Computed values

Bi5Sb3O14 (P-1) | DFT-PBEsol | unit cell volume (22 atoms) 333.0 Å³
Li2AgAsSe3S (Cm) | PET-MAD-S 1.6 (machine-learned potential) | unit cell volume 372.1 Å³ | number of atoms in the cell 16
Y2GeS (R-3m) | SOGGA | unit cell volume (hexagonal axes, 12 atoms) 267.2 Å³ | volume per atom 22.27 Å³
SrCu2GeS2Se2 (C2) | DFT-PBEsol | unit cell volume (16 atoms) 344.5 Å³
TiHfSi4 (titanium hafnium silicide) (F222) | DFT-PBE | unit cell volume 366.9 Å³ | number of formula units Z 4
MoRh2Pt4 (C2/m) | DFT-r2SCAN | unit cell volume (Z = 2) 207.1 Å³
RhAl (P213) | DFT-r2SCAN | unit cell volume 109.8 Å³ | number of atoms in the cell 8
RbVBr6 (rubidium vanadium bromide) (C2/m) | DFT-r2SCAN | unit cell volume (Z = 2) 550.9 Å³
cubic lead zirconium oxide | TPSS | unit cell volume 72.56 Å³ | number of atoms in the cell 5 | volume per atom 14.51 Å³
InSCl (R3m) | PET-MAD-S 1.6+D3(BJ) (machine-learned potential) | unit cell volume (hexagonal axes) 248.6 Å³ | number of formula units Z 3
Zr3NbTe8 (R-3m) | r²SCAN+rVV10 | unit cell volume (hexagonal axes, Z = 3) 1104 Å³
B5Al3P5As3 (P3m1) | GAM | unit cell volume 247.8 Å³ | number of formula units Z 1
ordered Ge0.25Si0.75 (Fmm2) | GFN1-xTB (tight binding) | unit cell volume 379.2 Å³ | number of atoms in the cell 16 | volume per atom 23.70 Å³
antiperovskite Sr3SbN | r²SCAN+rVV10 | unit cell volume 137.6 Å³ | number of atoms in the cell 5
Ca3Mg2Al (P4/mmm) | r²SCAN+SOC | unit cell volume 175.4 Å³ | number of atoms in the cell 6 | volume per atom 29.23 Å³
SrSn3O4 (strontium tin oxide) (P-62c) | DFT-HSE06 | unit cell volume 291.8 Å³ | number of formula units Z 2
GeCSi6 (Cmm2) | GFN1-xTB (tight binding) | unit cell volume 326.1 Å³ | number of formula units Z 2
intermetallic TiTaNbIr (F-43m) | r²SCAN+SOC | unit cell volume (Z = 4) 258.4 Å³ | volume per atom 16.15 Å³
GaBi4Se7 (P-3m1) | GFN1-xTB (tight binding) | unit cell volume 298.5 Å³ | number of formula units Z 1
intermetallic BaSn3 (P63/mmc) | DFT-r2SCAN | unit cell volume 258.3 Å³ | number of atoms in the cell 8
W (P63/mmc) | RPBE | unit cell volume (2 atoms) 33.38 Å³ | volume per atom 16.69 Å³
Cu13SnVAs2S16 (Cc) | DFT-r2SCAN | unit cell volume 2381 Å³ | number of atoms in the cell 132
KFeSiO4 (Cc) | r²SCAN+U | unit cell volume 426.7 Å³ | number of formula units Z 4
Cd2Zn8Te5SSe4 (Pm) | PET-OMat-S (machine-learned potential) | unit cell volume 548.3 Å³ | number of formula units Z 1 | volume per atom 27.41 Å³